## AgCa₂Si (R3m, #160)
r²SCAN+rVV10 results
slope of ln(magnetic moment) vs. ln(volume): -1.27
incompressibility K: 25.4 GPa

## Ti₂ZrAg₂S₆ (P-31m, #162)
r²SCAN results
slope of ln(magnetic moment) vs. ln(volume): 0.83
incompressibility K: 70.3 GPa

## Ag₇YF₁₂ (P-1, #2)
r²SCAN results
slope of ln(magnetic moment) vs. ln(volume): -0.17
incompressibility K: 22.1 GPa

## CoFeSrSi₂ (I-4m2, #119)
r²SCAN results
slope of ln(magnetic moment) vs. ln(volume): 2.91
incompressibility K: 60.7 GPa

## Ni₉Mn₂W (P4/mmm, #123)
r²SCAN results
slope of ln(magnetic moment) vs. ln(volume): 0.58
incompressibility K: 208 GPa

## Co₃Si (Cmcm, #63)
r²SCAN results
slope of ln(magnetic moment) vs. ln(volume): 1.54
incompressibility K: 226 GPa

## FeCo6Ga5 (Cmmm)
r²SCAN results
slope of ln(magnetic moment) vs. ln(volume): 1.29
incompressibility K: 181 GPa

## Al₃Mn₄Ti (P4/mmm, #123)
r²SCAN results
slope of ln(magnetic moment) vs. ln(volume): 1.09
incompressibility K: 90.5 GPa